crystal & symmetry & method & refractive index nearly perpendicular to (100) at a wavelength of 589 nm & refractive index (589 nm, 8° from c) & n (E ∥ b, λ = 589 nm) \\
\hline
monoclinic RuAgO$_{4}$F & C2/m & r2SCAN shifted to the HSE06 gap & 2.26 & 2.89 & 3.51 \\